First-principles data

The (11-20) face of hexagonal Ca-La-Rh-In compound CaLaRh4In2 in P-6m2 (6.8 Å thick film) was studied in r2SCAN, where its surface energy equals 1.15 J/m².
Within SevenNet-l3i5 (machine-learned potential), orthorhombic CaAgZnSi2 (calcium silver zinc silicide) in F222 (chemically ordered, F222) is found to have a bulk modulus of 71 GPa.
amorphous Si21.5La16B2.4O39.1N21 was studied in r2SCAN+rVV10 (remark: a learned potential made the glass), where its longitudinal speed of sound equals 5.42 km/s and its transverse speed of sound equals 2.79 km/s.
Within HSE06, cubic double perovskite Sr2AlNbO6 is found to have a Poisson's ratio (Hill average) of 0.241, a longitudinal speed of sound in a polycrystal of 7.847 km/s, a transverse speed of sound in a polycrystal of 4.583 km/s and an elastic Debye temperature of 665.9 K.
Within DD-r2SCANH, Mg2TiO4 in Pbam is found to have a calculated band gap of 5.14 eV.
Within r2SCAN+rVV10, FeAs2 (101) covered by SiC (100) [F-43m] is found to have a shortest distance across of 2.11 Å.
The Mössbauer signal from 99Ru nuclei in tetragonal Sc-Zr-Ru-Al compound ScZrRuAl in P4mm was studied in r2SCAN, where its isomer shift against Ru metal (Ru) equals -0.04 mm/s, its quadrupole coupling (Ru) equals 0.12 mm/s, its field gradient Vzz (Ru) equals 1.55 ×10²¹ V/m² and its field gradient's asymmetry (Ru) equals 0.00.
Within r2SCAN, orthorhombic La2MnO2Se2 in Cmc21 is found to have a net moment of 0.00 μB per atom.